When alpha-cristobalite SiO₂ is calculated with r²SCAN-L, the unit cell volume (12 atoms) is 166.3 Å³.
We ran BLYP on ScCl3 [R-3] (remark: it relaxed far from the starting structure) and found that its volume of the unit cell (hexagonal axes) is 1211 Å³, its number of atoms in the cell is 24 and its volume per atom is 50.47 Å³.
We ran LC-ωPBE on InAl3SbAs3 [P1] and found that its unit cell volume (16 atoms) is 394.7 Å³.
When HfMoO₅ [P4/nmm, No. 129] is calculated with r²SCAN+rVV10, the unit cell volume (Z = 2) is 230.0 Å³.